Crystal; Symmetry; Theory; Unit cell volume [Å³]; Number of atoms in the cell
V2La2C3; C2/m, No. 12; r²SCAN; 224.0; 14